DFT results

compound  space group  functional  unit cell volume (6 atoms) [Å³]
intermetallic PdRhAg  P2/m, #10  DFT-HSE06  91.66